First-principles data

According to DFT (r2SCAN), the (001) surface of SrPtIn6 [P4/mmm] (ending in In over 2 In) has a work function of 4.42 eV.
At the rMS-RPBEl level, a (001)-oriented film of Zn3In (around 8 angstroms thick, outermost indium swapped out for lead) shows a work function of 4.04 eV.